DFT results

S in #15 / r2SCAN+D3(BJ) / harmonic mean of the directional hole effective masses 1.875 m0
AgNO3 in R3m / DFT (r2SCAN) (remark: signs depend on the cell's orientation) / second harmonic generation (SHG) coefficient d22 6.99 pm/V / second harmonic generation (SHG) coefficient d31 3.25 pm/V / second harmonic generation (SHG) coefficient d33 1.06 pm/V